Simulation summary

At the DFT-r2SCAN level, tetragonal B2Co5SiTi2 (P4/mbm) shows a density of 7.16 g/cm³, an energy above competing phases of 58 meV/atom, a cohesive energy of 5.54 eV/atom and a states at Fermi level of 0.47 per eV per atom.

According to DFT-r2SCAN, tetragonal AlHfMoTi (P4mm) has a mean Bader basin volume (Hf) of 16.0 Å³, a mean Bader basin volume (Ti) of 11.5 Å³, a mean Bader basin volume (Mo) of 22.1 Å³ and a mean Bader basin volume (Al) of 19.9 Å³.

At the HSEsol level, HgCd3S2Te2 (P3m1) shows a calculated band gap of 0.45 eV.

According to r²SCAN+U, triclinic GaInNi2O5 (P-1) has a density of 6.45 g/cm³ and an energy above competing phases of 31 meV/atom.

According to HSE06 with spin–orbit coupling, the junction between Al0.25Ga0.75P0.6875Sb0.3125 and GaAs on a (001) GaAs substrate has an electron barrier from the first layer into the second of -0.269 eV, a hole barrier from the first layer into the second of 0.076 eV, a calculated first layer's gap of 1.498 eV and a calculated second layer's gap of 1.304 eV.

According to DFT-r2SCAN, tetragonal CrN4NbZr2 (I-4m2) (treated as non-magnetic) (remark: doubtful: it includes the strain energy of another functional's geometry) has an energy relative to the ferromagnetic start of 1238 meV per Cr atom.

At the r²SCAN+rVV10 level, Ba7LaSi16 (P-3m1) shows a volume of 24.7 Å³ per atom.

At the DFT-r2SCAN level, orthorhombic Dy4IrNi3 (Pmm2) shows a shear modulus of 25 GPa and a Young's modulus of 70 GPa.

At the r²SCAN+rVV10 level, a film of Im-3m W(100) on Fm-3m HfN(100) shows a work of separation of 6.60 J/m², a shortest distance across of 2.17 Å and a contact potential of 2.02 eV.

According to r²SCAN with HSE06's shift, amorphous 67.5HfO2–26.5La2O3–6Y2O3 (mol%) (remark: a learned potential made the glass) has a calculated Tauc gap of 5.423 eV and a refractive index at 633 nm of 2.055.

At the r²SCAN+rVV10 level, tetragonal Ag2GaMnSe4 (I-4) (temp. 300 K) shows a frequency below which heat is carried in 100 nm grains (50%) of 29 cm-1 and a frequency below which heat is carried in 100 nm grains (90%) of 91 cm-1.

According to DFT-r2SCAN, orthorhombic CaInPd (Pnma) has a resistivity at 300 K (a) of 22 μΩ cm, a resistivity at 300 K (b) of 13 μΩ cm and a resistivity at 300 K (c) of 24 μΩ cm.